formula; symmetry; system; functional; remark; net spin moment [μB per atom]
LaMnSbO6; P312; under 3 GPa; PBEsol; -; 0.3
Fe2Ni5Rh4; C2/m; -; r2SCAN; -; 1.2
KTlIn2Ta3WO12; P-1; -; r2SCAN; -; 0.0
Ni3Ag; Pmm2; -; r2SCAN; -; 0.5
Cs2Pd4U6S17; P4/mnc; -; r2SCAN; -; 0.4
GdO2; C2/m; -; r2SCAN; -; 0.0
Fe5Co2Pd; I-4m2; -; PBEsol; doubtful: the cells may differ in a second way, such as a distortion that only some of them made, so their differences needn't come from the stated change; 2.1
LiAc2PdO6; P2_1/c; -; r2SCAN; -; 0.1